First-principles data

Na$_6$CuPd$_2$O$_6$ [Immm] by r²SCAN -> energy relative to competing phases -1 meV/atom
Li$_3$MgNi$_4$O$_8$ [R$\bar{3}$m] by r²SCAN -> energy relative to competing phases 26 meV/atom, DOS at the Fermi level 0.11 per eV per atom
ThBiPo [P4/nmm] by r²SCAN+rVV10 -> energy relative to competing phases -18 meV/atom
Ni$_3$Si$_7$P$_{10}$ [Cm] by r²SCAN -> energy relative to competing phases 17 meV/atom, DOS at the Fermi level 0.31 per eV per atom
ThP2 [P21/m] by r²SCAN+rVV10 -> energy relative to competing phases 34 meV/atom, DOS at the Fermi level 0.19 per eV per atom
CaBe(CO$_3$)$_2$ [C222$_1$] by HSE -> energy relative to competing phases 12 meV/atom
HoLuS3 [R3] by r²SCAN+rVV10 -> energy relative to competing phases 30 meV/atom
TlWSe$_2$Cl [Pca2$_1$] by r²SCAN+rVV10 -> energy relative to competing phases 26 meV/atom